compound  space group  system  theory  cubic anharmonicity of the forces at classical thermal amplitudes as a percentage of the harmonic term  four-phonon scattering as a percentage of all scattering of heat-carrying phonons  percentage of lattice thermal conductivity from wave-like tunnelling
Na₅Co₂S₄Br  No. 107  for T = 300 K  r²SCAN  26  13  15
MgGaVO₄  No. 91  for T = 600 K  r2SCAN+U  22  5  7